## trigonal SrCd2P2 (space group P-3m1)
r²SCAN results
heat capacity per unit mass at constant volume and 298 K: 0.314 J/(g K)

## monoclinic Cu2Mg3Cl8 (space group C2/m)
r2SCAN+rVV10 results
hole density-of-states effective mass: 11 m_0
effective valence band density of states (300 K): 8.7e+20 cm⁻³
E(VB) − E(VB−1): 0.01 eV